DFT results

CdAl4As2P2S (Pm) was studied in r2SCAN0 (remark: doubtful: it includes the strain energy of another functional's geometry), where its energy of mixing from CdAl4P4S and CdAl4As4S in the R3m structure equals 4.277 meV/atom.